First-principles data

Calculations on Ba6Mg19In4 in C2/m with r2SCAN yield a volume of the unit cell of 1698 Å³, a number of atoms in the cell of 58 and a volume per atom of 29.28 Å³.
With PBEsol+D3(BJ), we obtain for Ba4P2S in Fd-3m a volume of the unit cell (56 atoms) of 2195 Å³.